1. tetragonal Sc<sub>3</sub>Ir<sub>2</sub>Au (space group P4/mmm, #123): r²SCAN average partial charge on scandium by Bader partitioning 1.64 e, average partial charge on iridium by Bader partitioning -1.77 e, average partial charge on gold by Bader partitioning -1.36 e
2. rhombohedral AlCr<sub>2</sub>VO<sub>6</sub> (space group R3, #146): r²SCAN+U average partial charge on aluminum by Bader partitioning 2.59 e, average partial charge on chromium by Bader partitioning 1.86 e, average partial charge on vanadium by Bader partitioning 1.95 e, average partial charge on oxygen by Bader partitioning -1.38 e